Calculated properties

| Compound | Symmetry | System | Method | Result |
|---|---|---|---|---|
| rhombohedral Co2Ge2STe3 | R3m, No. 160 | on the lattice of Sn2Ge2STe3 | SevenNet-0 (machine-learned potential) | frequency of the lowest Γ-point optical mode (negative values denote imaginary frequencies) -130.2 cm-1 |
| tetragonal Ba8Sb | I4/mmm, No. 139 | - | r²SCAN | mass density 3.95 g cm⁻³ |
| hexagonal Am4Br6O | P63mc, No. 186 | - | r2SCAN+rVV10 | Am c-axis RMS displacement at 298 K 0.128 Å; rms thermal displacement of Am atoms normal to the c axis at 298 K 0.124 Å; O c-axis RMS displacement at 298 K 0.118 Å; rms thermal displacement of O atoms normal to the c axis at 298 K 0.109 Å; Br c-axis RMS displacement at 298 K 0.137 Å; rms thermal displacement of Br atoms normal to the c axis at 298 K 0.130 Å |
| tetragonal Pd15Sn4Zr | P4/mmm, No. 123 | - | r²SCAN | intensity reflection coefficient at 450 nm 60 %; intensity reflection coefficient at 550 nm 65 %; intensity reflection coefficient at 633 nm 65 %; intensity reflection coefficient at 650 nm 65 % |
| beta′-molybdic anhydride | - | temperature: 900, bands: hse06, carriers: electrons, doping: 19 | AMSET without the carriers' screening of phonons (r2SCAN's bands fitted to HSE06's, with spin-orbit coupling) | n-type carrier mobility at 900 K computed with AMSET 4 cm²/Vs; AMSET electron mobility along the second-best axis at 900 K 5 cm²/Vs; Fröhlich scattering fraction for electrons in the impurity-free crystal at 900 K 92 %; 1/τ_POP (electrons, pure crystal, 900 K) 486.1 per ps; μ_e (n = 10¹⁹ cm⁻³, 900 K, AMSET) 4 cm²/Vs; electrical conductivity at an electron concentration of 10¹⁹ cm⁻³ and 900 K (AMSET) 7 S/cm |
| MoSeS | P63/mmc, No. 194 | disordered solid solution | r2SCAN+rVV10 | mixing energy 2.4 meV/atom; regular-solution interaction parameter 0.014 eV per shared site; mass density 5.89 g cm⁻³; relative volume deviation from Vegard's law 0.6 % |
| trigonal AtKMgNiO6 | P312, No. 149 | - | HSE06 | calculated E_g 2.43 eV |
| monoclinic Ni3RhZn | P21/m, No. 11 | - | r²SCAN | N(E_F) 0.87 per eV per atom |